First-principles data

At the HSE level, HfCu3S4 (space group P-43m) shows a conventional cell volume (8 atoms) of 179.9 Å³ and a volume per atom of 22.48 Å³.
According to r²SCAN, BaRh3Zn2 (space group P6/mmm) has a conventional cell volume of 108.4 Å³ and a number of atoms in the cell of 6.
According to DFT-LDA, Al2Bi2Ca (space group P6_3/mmc) has a conventional cell volume (10 atoms) of 292.6 Å³.
At the GGA-PBEsol level, GeSb2Se2SnTe3 (space group Cm) shows a conventional cell volume of 527.8 Å³, a number of atoms in the cell of 18 and a volume per atom of 29.32 Å³.
According to r²SCAN, AlCa3O (space group Pm-3m) has a conventional cell volume (Z = 1) of 112.2 Å³ and a volume per atom of 22.44 Å³.
At the r²SCAN level, PTO (space group Imma) shows a conventional cell volume of 263.6 Å³ and a number of formula units Z of 4.
According to GGA-PBEsol, C3Ge3Sn4 (space group R3m) has a conventional cell volume (hexagonal axes, Z = 3) of 565.9 Å³.
According to r2SCAN+rVV10, Ge2SeTe (space group R3m) has a conventional cell volume (hexagonal axes) of 300.4 Å³ and a number of formula units Z of 3.
According to MACE-MPA-0 (machine-learned potential), HfSi2Ti3 (space group P-3m1) has a conventional cell volume (6 atoms) of 95.37 Å³ and a volume per atom of 15.90 Å³.
According to r²SCAN, AuLi2Sn (space group F-43m) has a conventional cell volume of 271.5 Å³ and a number of formula units Z of 4.
At the rev-vdW-DF2 level, boron monoselenide (space group P6_3/mmc) shows a conventional cell volume of 53.74 Å³ and a number of formula units Z of 2.
At the r²SCAN level, K2NiF4-type calcium orthogermanate (space group I4/mmm) shows a conventional cell volume (Z = 2) of 163.0 Å³ and a volume per atom of 11.64 Å³.
According to r²SCAN, LLF (space group P2_1/c) has a conventional cell volume of 271.2 Å³ and a number of atoms in the cell of 24.
At the SCAN+rVV10 level, InGa3S4Te2 (space group P1) shows a conventional cell volume of 263.4 Å³ and a number of formula units Z of 1.
According to r²SCAN, MgAg2In (space group P63/mmc) has a conventional cell volume of 160.8 Å³ and a number of atoms in the cell of 8.
At the Stillinger-Weber (force field) level, CdSe3Te2Zn4 (space group R3m) shows a conventional cell volume (hexagonal axes, 30 atoms) of 775.0 Å³ and a volume per atom of 25.83 Å³.